According to PBE+D3(BJ), trigonal AgGaSSe (space group P3m1) has a unit cell volume of 188.3 Å³, a number of atoms in the cell of 8 and a volume per atom of 23.54 Å³.
At the DFT (r2SCAN) level, orthorhombic YTi2Pt2In3 (space group Amm2) shows a unit-cell volume of 317.1 Å³, a number of formula units Z of 2 and a volume per atom of 19.82 Å³.
At the vdW-DF-cx level, 1T-Nb2CS2 (space group P-3m1) shows a volume of the conventional unit cell of 78.50 Å³ and a number of atoms in the cell of 5.
According to DFT (r2SCAN), hexagonal K3ReN3 (space group P63/m) has a unit cell volume of 327.3 Å³ and a number of formula units Z of 2.
According to HSE12s, hexagonal Nb2Ni (space group P63/mmc) has a conventional cell volume (6 atoms) of 92.06 Å³ and a volume per atom of 15.34 Å³.
At the HSEsol level, Hg4TeSeS2 (space group I-42m) shows a conventional cell volume (16 atoms) of 447.2 Å³.
At the DFT (r2SCAN) level, tetragonal CdMnO3 (space group I4/mcm) (remark: not the ground state) shows a volume of the unit cell (20 atoms) of 205.5 Å³.
At the PET-OMAD-S (machine-learned potential) level, monoclinic Ge2Bi2Te5 (space group Cm) shows a volume of the unit cell of 562.5 Å³ and a number of atoms in the cell of 18.